- Cs2Sr2BiSb in P4mm, 121Sb Mössbauer spectrum: r²SCAN+rVV10 isomeric shift of Sb referred to InSb 1.16 mm/s, electric quadrupole interaction parameter eQV_zz for antimony -1.44 mm/s, V_zz at the Sb nucleus 3.28 ×10²¹ V/m², asymmetry parameter of the electric field gradient at Sb 0.00
- Pd3Bi2Sb2 in C2/m, 121Sb Mössbauer spectrum: DFT-r2SCAN isomeric shift of Sb referred to InSb -1.04 mm/s, electric quadrupole interaction parameter eQV_zz for antimony -6.23 mm/s, V_zz at the Sb nucleus 14.2 ×10²¹ V/m², asymmetry parameter of the electric field gradient at Sb 0.92